PBEsol+DMFT run on orthorhombic AlTaNb in Imma, #74 finished: Sommerfeld coefficient = 5.646 mJ/(mol K²)
PBEsol+DMFT run on tetragonal ZrNbSi2Bi2 in P4mm, #99 finished: Sommerfeld coefficient = 4.314 mJ/(mol K²)
PBEsol+DMFT run on orthorhombic NiCoRu2 in Pmmm, #47 finished: Sommerfeld coefficient = 24.552 mJ/(mol K²)
PBEsol+DMFT run on tetragonal Al3ZnCo2 in P4/mmm, #123 finished: Sommerfeld coefficient = 14.484 mJ/(mol K²)
PBEsol+DMFT run on orthorhombic IrFeCaGe2 in F222, #22, I-4m2-ordered finished: Sommerfeld coefficient = 26.205 mJ/(mol K²)
PBEsol+DMFT run on rhombohedral V2ZrN3 in R32, #155 finished: Sommerfeld coefficient = 10.746 mJ/(mol K²)
PBEsol+DMFT run on trigonal PtCo2 in P-3m1, #164 finished: Sommerfeld coefficient = 48.42 mJ/(mol K²)
PBEsol+DMFT run on tetragonal Ru5Ag2 in I4/mmm, #139, same cell size and shape as Ag2Cu5 finished: Sommerfeld coefficient = 17.409 mJ/(mol K²)